Q: What does MACE-MPA-0+D3(BJ) (machine-learned potential) give for monoclinic TaCl3Br (space group C2/m, No. 12)?
A: The unit cell volume is 514.3 Å³, the number of atoms in the cell is 20 and the volume per atom is 25.72 Å³.

Q: What does EAM (force field) give for WNi6Cu5 (space group Cmmm) (remark: doubtful: it relaxed to a cell whose proportions differ from the given one's by over 8%)?
A: The unit cell volume (Z = 2) is 276.8 Å³ and the volume per atom is 11.53 Å³.